PBEsol+DMFT run on AlIr₂V (space group Fm3̄m), on the lattice of Mn2VAl finished: γ = 29.892 mJ/(mol K²)
PBEsol+DMFT run on AlRuW₂ (space group Cmmm) finished: γ = 8.256 mJ/(mol K²)
PBEsol+DMFT run on CrCu₂Se₄ (space group Ama2) finished: γ = 39.697 mJ/(mol K²)
PBEsol+DMFT run on NbSbZr₂ (space group P4/mmm) finished: γ = 6.296 mJ/(mol K²)
PBEsol+DMFT run on NiOPSi (space group Pmc2₁) finished: γ = 11.540 mJ/(mol K²)
PBEsol+DMFT run on Ni₂PPd (space group Cmcm) finished: γ = 5.128 mJ/(mol K²)
PBEsol+DMFT run on NbS₂Se₆Sn₃ (space group P2/m) finished: γ = 5.75 mJ/(mol K²)
PBEsol+DMFT run on PSbTi₂ (space group P6₃/mmc), -2% uniaxial strain along [11-20] finished: γ = 4.268 mJ/(mol K²)
PBEsol+DMFT run on AlCuNiSc (space group P3̄m1) finished: γ = 6.052 mJ/(mol K²)
PBEsol+DMFT run on CrC (chromium monocarbide) (space group P6₃/mmc) finished: γ = 3.164 mJ/(mol K²)
PBEsol+DMFT run on Ir₃NbSi₄ (space group R3) finished: γ = 8.464 mJ/(mol K²)
PBEsol+DMFT run on IrRuY (space group Imma), +3% biaxial strain in the (001) plane, other dimensions held finished: γ = 9.348 mJ/(mol K²)
PBEsol+DMFT run on BaCaNbO₆Ta (space group F4̄3m), on the lattice of BaSrTaNbO6 finished: γ = 8.72 mJ/(mol K²)
PBEsol+DMFT run on Zr3NbC2N2 (space group P-6m2), (11-20) surface, 6.3 Å film finished: γ = 13.120 mJ/(mol K²)
PBEsol+DMFT run on Co₅Pb (space group Cmmm) finished: γ = 98.88 mJ/(mol K²)
PBEsol+DMFT run on TeTi₃ (space group Pm3̄n) finished: γ = 19.144 mJ/(mol K²)
PBEsol+DMFT run on TiFeAs (space group P-62m) finished: γ = 13.659 mJ/(mol K²)
PBEsol+DMFT run on AuIrTi₄ (space group P4/mmm) finished: γ = 8.610 mJ/(mol K²)
PBEsol+DMFT run on Co₂NiPt (space group I4/mmm), -1% biaxial strain in the (100) plane finished: γ = 65.76 mJ/(mol K²)
PBEsol+DMFT run on Ba₂FeNi₃P₈ (space group P4̄m2) finished: γ = 31.02 mJ/(mol K²)
PBEsol+DMFT run on AlFe₆Ga₃V₂ (space group Immm) finished: γ = 47.23 mJ/(mol K²)
PBEsol+DMFT run on Co₂Ni₃Pt₂ (space group C2/m) finished: γ = 108.43 mJ/(mol K²)
PBEsol+DMFT run on ZrNb2CN2 (space group Imm2) finished: γ = 4.836 mJ/(mol K²)
PBEsol+DMFT run on MgNi₂Ta (space group P4/mmm) finished: γ = 5.200 mJ/(mol K²)